formula, symmetry, functional, result
MoCuAl2, P4/mmm, HISS, cell volume (4 atoms) 55.63 Å³
AuCsBr2, "C2/m, monoclinic", HSE06, cell volume 462.8 Å³; number of formula units Z 2
BiSrBa, "I4/mmm, tetragonal", r2SCAN, cell volume 514.8 Å³; number of formula units Z 4; volume per atom 42.90 Å³
NbLaNaKO5, "P4/nmm, tetragonal", r2SCAN, cell volume 277.9 Å³; number of formula units Z 2
rocksaline MoMgN2, -, r2SCANh, cell volume 76.40 Å³; number of atoms in the cell 8
ordered Cd0.2Zn0.8Se0.6Te0.4, "Cm, monoclinic", PBEsol, cell volume (20 atoms) 510.2 Å³
PbCa4Te5, "I4/mmm, tetragonal", PET-OMAD-S (machine-learned potential), cell volume (Z = 2) 634.0 Å³
KRbS3, "Cmc21, orthorhombic", PET-OMat-S (machine-learned potential), cell volume (Z = 4) 602.7 Å³
InAgSbS4, "Imma, orthorhombic", PBEsol, cell volume (28 atoms) 632.6 Å³
VMnTb2O8, "I-4m2, tetragonal", r2SCAN, cell volume (Z = 2) 319.2 Å³; volume per atom 13.30 Å³
MnP-type platinum monogermanide, -, LDA, cell volume (8 atoms) 126.7 Å³; volume per atom 15.84 Å³
Sn2Ni, "Fm-3m, cubic", AM05, cell volume (Z = 4) 237.2 Å³